Computed values

SnSiF₆ [Fm3̄m] by DFT-r2SCAN -> ΔE_hull 58 meV/atom, atomisation energy per atom 4.64 eV/atom, D_calc 3.16 g cm⁻³, formation energy E_f calculated with spin–orbit coupling (SOC) -2.980 eV/atom
CsKMg₂Bi₂ intermetallic [P4mm] by r2SCAN+rVV10 -> ΔE_hull 13 meV/atom, atomisation energy per atom 2.36 eV/atom, D_calc 4.92 g cm⁻³, formation energy E_f calculated with spin–orbit coupling (SOC) -0.599 eV/atom
KRaAs [Pnma] by r2SCAN+rVV10 -> ΔE_hull 0.0 meV/atom, atomisation energy per atom 2.78 eV/atom, D_calc 4.50 g cm⁻³, formation energy E_f calculated with spin–orbit coupling (SOC) -0.894 eV/atom
Ba2Sr3Nb10O30 [P1] by DFT-r2SCAN -> ΔE_hull 32 meV/atom, atomisation energy per atom 6.63 eV/atom, D_calc 5.14 g cm⁻³
TbH₂I [R3̄m] by r2SCAN+rVV10 (remark: 4f levels left out) -> ΔE_hull 0.0 meV/atom, D_calc 6.73 g cm⁻³, formation energy E_f calculated with spin–orbit coupling (SOC) -1.070 eV/atom
cesium lead manganese chloride (CsPbMn₂Cl₈) [P3̄] by r2SCAN+U+rVV10 -> ΔE_hull 108 meV/atom, D_calc 3.53 g cm⁻³, formation energy E_f calculated with spin–orbit coupling (SOC) -1.468 eV/atom
lanthanum silver fluoride (LaAg₆F₁₂) [R3̄] by DFT-r2SCAN -> ΔE_hull 79 meV/atom, atomisation energy per atom 3.54 eV/atom, D_calc 5.59 g cm⁻³
CsRb(NH₂)₂ [Pm] by r2SCAN+rVV10 -> ΔE_hull 7 meV/atom, atomisation energy per atom 3.00 eV/atom, D_calc 3.27 g cm⁻³
lanthanum cerium aluminum oxide (LaCeAl₂O₆) [R32] by r2SCAN+U -> ΔE_hull 0.0 meV/atom, D_calc 6.58 g cm⁻³
CsGeIBr₂ [P4/mmm] by r2SCAN+rVV10 -> ΔE_hull 20 meV/atom, atomisation energy per atom 2.97 eV/atom, D_calc 4.59 g cm⁻³, formation energy E_f calculated with spin–orbit coupling (SOC) -1.111 eV/atom
B₈O [C2/m] by DFT-r2SCAN -> ΔE_hull 23 meV/atom, atomisation energy per atom 6.38 eV/atom, D_calc 2.56 g cm⁻³
cerium vanadium iodide (CeVI₆) [P3̄1m] by r2SCAN+U+rVV10 -> ΔE_hull 53 meV/atom, D_calc 4.90 g cm⁻³, formation energy E_f calculated with spin–orbit coupling (SOC) -1.064 eV/atom
K₅SiP₃ [Pnma] by r2SCAN+rVV10 -> ΔE_hull 0.0 meV/atom, atomisation energy per atom 2.78 eV/atom, D_calc 1.98 g cm⁻³
Rb₃Ca(AsO₄)₂ [C2/m] by DFT-r2SCAN -> ΔE_hull 38 meV/atom, atomisation energy per atom 4.28 eV/atom, D_calc 4.00 g cm⁻³
yttrium magnesium vanadium oxide (Y₂MgVO₆) [C2/m] by r2SCAN+U -> ΔE_hull 58 meV/atom, D_calc 5.19 g cm⁻³
CsNa2CuS2 [I4/mmm] by r2SCAN+rVV10 -> ΔE_hull 10 meV/atom, atomisation energy per atom 3.29 eV/atom, D_calc 3.12 g cm⁻³
KNO [C2/m] by DFT-r2SCAN -> ΔE_hull 22 meV/atom, atomisation energy per atom 3.67 eV/atom, D_calc 2.45 g cm⁻³
La2V2N5 [P1] by DFT-r2SCAN -> ΔE_hull 11 meV/atom, atomisation energy per atom 6.01 eV/atom, D_calc 6.01 g cm⁻³
K₂MoI₂Cl₄ [C2/m] by r2SCAN+U+rVV10 -> ΔE_hull 98 meV/atom, D_calc 3.39 g cm⁻³, formation energy E_f calculated with spin–orbit coupling (SOC) -1.393 eV/atom
NaLi2Sb3S6 [C2/m] by DFT-r2SCAN -> ΔE_hull 60 meV/atom, atomisation energy per atom 3.20 eV/atom, D_calc 3.80 g cm⁻³, formation energy E_f calculated with spin–orbit coupling (SOC) -0.726 eV/atom
copper titanium sulfide (Cu₄TiS₄) [I4̄2m] by DFT-r2SCAN -> ΔE_hull 0.0 meV/atom, atomisation energy per atom 4.29 eV/atom, D_calc 4.62 g cm⁻³
francium lithium bromide (Fr₂Li₃Br₅) [C2/m] by r2SCAN+rVV10 -> ΔE_hull 12 meV/atom, D_calc 4.58 g cm⁻³, formation energy E_f calculated with spin–orbit coupling (SOC) -1.826 eV/atom
TiSn₂V₃(PO₄)₆ [P1] by r2SCAN+U -> ΔE_hull 30 meV/atom, D_calc 3.54 g cm⁻³, formation energy E_f calculated with spin–orbit coupling (SOC) -2.485 eV/atom
Li₂Mn₂(SO₄)₃ [C2/c] by r2SCAN+U -> ΔE_hull 13 meV/atom, D_calc 2.97 g cm⁻³
La₃AgGeSe₇ [P6₃] by r2SCAN+rVV10 -> ΔE_hull 0.0 meV/atom, atomisation energy per atom 4.87 eV/atom, D_calc 6.14 g cm⁻³
barium hafnium selenide (Ba₂HfSe₄) [I4/mmm] by r2SCAN+rVV10 -> ΔE_hull 40 meV/atom, atomisation energy per atom 5.18 eV/atom, D_calc 5.93 g cm⁻³, formation energy E_f calculated with spin–orbit coupling (SOC) -2.041 eV/atom
FeBrCl [Cmc2₁] by r2SCAN+U+rVV10 -> ΔE_hull 10 meV/atom, D_calc 4.02 g cm⁻³
strontium orthostannate [Pbam] by DFT-r2SCAN -> ΔE_hull 36 meV/atom, atomisation energy per atom 5.21 eV/atom, D_calc 5.73 g cm⁻³, formation energy E_f calculated with spin–orbit coupling (SOC) -2.603 eV/atom
Cs₂MoI₂Cl₄ [I4/mmm] by r2SCAN+U+rVV10 -> ΔE_hull 78 meV/atom, D_calc 4.09 g cm⁻³, formation energy E_f calculated with spin–orbit coupling (SOC) -1.483 eV/atom
barium calcium fluoride (BaCa₃F₈) [Pm3̄m] by DFT-r2SCAN -> ΔE_hull 57 meV/atom, atomisation energy per atom 5.45 eV/atom, D_calc 3.78 g cm⁻³
ilmenite-type NiMnO₃ [R3̄] by r2SCAN+U -> ΔE_hull 0.0 meV/atom, D_calc 5.67 g cm⁻³
Fr₂TaAt₆ [I4/mmm] by r2SCAN+rVV10 -> ΔE_hull 0.0 meV/atom, D_calc 7.55 g cm⁻³, formation energy E_f calculated with spin–orbit coupling (SOC) -0.751 eV/atom